Calculated properties

r2SCAN meta-GGA gives olivine magnesium orthogermanate a gravimetric heat capacity (T = 300 K) of 0.694 J/(g K).
r2SCAN+rVV10 gives wurtzite magnesium telluride a gravimetric heat capacity (T = 300 K) of 0.309 J/(g K).
r2SCAN meta-GGA gives monoclinic hafnium(IV) oxide a gravimetric heat capacity (T = 300 K) of 0.271 J/(g K).
r2SCAN meta-GGA predicts that orthorhombic YBO₃ (yttrium orthoborate) (Cmcm) has a gravimetric heat capacity (T = 300 K) of 0.537 J/(g K).
r2SCAN meta-GGA predicts that cubic As₃Ga₄P (P4̄3m) has a gravimetric heat capacity (T = 300 K) of 0.344 J/(g K).
r2SCAN meta-GGA predicts that orthorhombic CdP₂ (cadmium diphosphide) (Pna2₁) has a gravimetric heat capacity (T = 300 K) of 0.379 J/(g K).
r2SCAN meta-GGA gives monoclinic GaIn₇O₁₂ (C2/c) a gravimetric heat capacity (T = 300 K) of 0.376 J/(g K).
r2SCAN meta-GGA predicts that w-indium mononitride has a gravimetric heat capacity (T = 300 K) of 0.304 J/(g K).
r2SCAN meta-GGA predicts that monoclinic SrAl₄O₇ (strontium dialuminate) (C2/c) has a gravimetric heat capacity (T = 300 K) of 0.657 J/(g K).
r2SCAN+rVV10 gives tetragonal Cd₂SeTe (P4̄m2) a gravimetric heat capacity (T = 300 K) of 0.225 J/(g K).
r2SCAN meta-GGA predicts that tetragonal AlGa₃P₄ (I4̄2m) has a gravimetric heat capacity (T = 300 K) of 0.478 J/(g K).